Computed values

1. TmCuSi in P63/mmc, (0001) surface, ending in CuSi over Tm: DFT (r2SCAN) vacuum work function 5.03 eV
2. Sc6Ir7Al16 in Fm-3m, (110) surface, ending in half a plane of Al over Sc2Ir3Al8: DFT (r2SCAN) vacuum work function 4.39 eV
3. Cd3Au2Ba (51-2) in C2/m, no. 12: DFT (r2SCAN) vacuum work function 3.52 eV
4. BiSnIn (10-13) in P63/mmc, no. 194: r2SCAN+rVV10 vacuum work function 4.06 eV
5. C15b Cu5Zr (100), top layer Cu, then 2 Cu: DFT (r2SCAN) vacuum work function 4.58 eV
6. CsCl-type GdCd in Pm-3m, (111) surface, ending in Gd over Cd: DFT (r2SCAN) vacuum work function 2.62 eV
7. TcFeAl2 in Fm-3m, (331) surface: DFT (r2SCAN) vacuum work function 4.51 eV
8. CuV5 (010) in Cmmm, no. 65, 18.0 Å thick: BEEF-vdW vacuum work function 4.88 eV
9. Al3Pd4La2 (101) in Cmce, no. 64: DFT (PBEsol) vacuum work function 3.83 eV
10. CuTbSi2 (170) in Cmcm, no. 63: DFT (r2SCAN) vacuum work function 4.21 eV
11. SnGe2Si in I-42d, (110) surface, ending in Ge over SnSi: DFT (r2SCAN) vacuum work function 4.79 eV
12. Mn2CoAlC in P4/mmm, (111) surface: DFT (r2SCAN) vacuum work function 4.70 eV
13. CeSi2P6 (110) in Cmc21, no. 36, top layer 2 P, then SiP2: DFT (r2SCAN) vacuum work function 4.86 eV
14. Sc2SbSe (011) in Pmmn, no. 59, top layer Se, then Sc: DFT (r2SCAN) vacuum work function 3.24 eV
15. CuPdRhS4 in Imma, (011) surface, ending in half a plane of Pd over Cu: DFT (r2SCAN) vacuum work function 5.24 eV
16. auricupride (AuCu3), (100)-oriented surface, top layer CuAu, then 2 Cu: DFT (r2SCAN) vacuum work function 4.83 eV